* Mn$_3$V$_2$O$_8$ (manganese(II) orthovanadate) (No. 2): PBEsol+SOC (remark: another spin order may be lower) net magnetic moment 15.00 μB per formula unit
* TlFeCl$_6$ (No. 148): B3PW91 (remark: other calculations of this phase find no net moment) net magnetisation 5.00 μB per formula unit
* NaCuAl2Si (P4/nmm): r²SCAN net moment per formula unit 0.00 μB
* B2 muriate of potash (No. 221): r²SCAN net moment per formula unit 0.00 μB
* NaLi$_3$Pd$_2$H$_6$ (No. 25): r²SCAN total magnetic moment 0.00 μB/formula unit
* SrMgF$_4$ (strontium magnesium tetrafluoride) (No. 36): r²SCAN M$_{tot}$ per f.u. 0.00 Bohr magnetons
* Mo2InGaO8 (Imm2): PBEsol (remark: another spin order may be lower) magnetic moment 1.83 μB/formula unit
* Mn$_2$FeWO$_6$ (No. 1): r2SCAN+U net moment per formula unit 0.00 μB
* KCuHfSe$_3$ (No. 62): r²SCAN net magnetic moment 0.00 μB per formula unit
* V$_2$P$_5$O$_{16}$ (No. 13): r²SCAN (remark: the magnetic order is undecided) net moment 3.00 μB/formula unit
* Ag2AuIn (I4/mmm): r²SCAN net magnetic moment 0.00 μB/formula unit
* ScFe$_4$B$_2$ (No. 65): r²SCAN total spin moment 8.50 μB/formula unit
* TlSnS$_2$ (No. 166): r²SCAN magnetic moment 0.00 μB/formula unit
* NaCaSb (No. 189): r2SCAN+rVV10 total magnetic moment 0.00 μB/formula unit
* La$_2$GeBr$_2$ (No. 166): HSE06+D3 M$_{tot}$ per f.u. 0.00 Bohr magnetons
* Tb2RhAl3 (P63/mmc): r²SCAN (remark: 4f moments left out) magnetic moment 0.00 μB/formula unit